formula & symmetry & system & functional & phonon-limited resistivity at 300 K in r2SCAN, with any correction for spin-orbit coupling [μΩ cm] & mean free path of electrons at 300 K in r2SCAN, with any correction for spin-orbit coupling [nm] \\
\hline
MgZr2H6 & P-3m1 & spin-orbit: if heavy & phonons alone in r²SCAN, at 300 K & 25.13 & 13.2 \\